DFT results

When Ge3Si13 in P1, #1 is calculated with DFT-r2SCAN, the wavenumber of the most intense Raman band is 505 1/cm, the % of total integrated Raman intensity in the dominant peak is 17, the absolute Raman scattering efficiency of the strongest line is 1400 ×10⁻⁹ per cm per sr, the Raman scattering efficiency integrated over the whole spectrum is 8300 ×10⁻⁹ per cm per sr and the mean optical dielectric constant is 12.21.